* RbGe4Nb16Te16 in Pm: r2SCAN+rVV10 volume 27.5 Å³/atom
* monoclinic Ta2Sn2O7 in C2/m, ε_biax = +3% in the (001) plane: r2SCAN meta-GGA electron effective mass 1.03 m_e
* monoclinic ScBi2Rb3S6 in C2/m: r2SCAN+rVV10 volume 26.9 Å³/atom
* triclinic MoNiNaO5F in P-1, NSP calculation: r2SCAN+U density 3.91 g/cm³, states at Fermi level 0.327 per eV per atom
* orthorhombic HfMnRbF7 in Cmcm: HSE06 hybrid DFT calculated least direct gap 6.37 eV, calculated band gap with spin-orbit coupling 6.37 eV
* orthorhombic ScAsS3 in Pnma, V_Sc center, under the most favorable growth conditions for the defect: r2SCAN+rVV10 with HSE06 band edges (remark: further charges may be stable) formation energy with Fermi level at valence band top (charge +1) 0.56 eV, formation energy with Fermi level at valence band top (charge -1) 2.28 eV, formation energy with Fermi level at valence band top (charge -3) 4.68 eV
* ThSi2-type YSi2: r2SCAN meta-GGA elastic constant (C11) 113 GPa, elastic constant (C12) 76.1 GPa, elastic constant (C13) 86.0 GPa, elastic constant (C33) 109 GPa, elastic constant (C44) 14.4 GPa, elastic constant (C66) 59.4 GPa
* Ti2PtCuAl2 in P-6m2: EAM (force field) bulk modulus 94 GPa